{"compound": "β-ruthenium tetraphosphide", "space_group": "P-1", "system": "substitutional nitrogen impurity at the phosphorus site (N_P), 2i Wyckoff site with reduced coordinates (0.27, 0.43, 0.45)", "method": "HSE06", "(−/0) acceptor level above the valence band [eV]": 1.58, "(−/0) acceptor level below the conduction band [eV]": 0.35}